First-principles data

With r2SCAN+rVV10, we obtain for Tl2PaBr6 (P21/c, No. 14) an electron DOS effective mass of 9.1 m0, an effective conduction band density of states (300 K) of 6.9e+20 cm⁻³, an energy offset of the next same-spin conduction band of 0.00 eV, a spin splitting between the conduction band edges of 0.43 eV, a density of states effective mass of holes of 13 m0 and a valence-band effective DOS at 300 K of 1.2e+21 cm⁻³.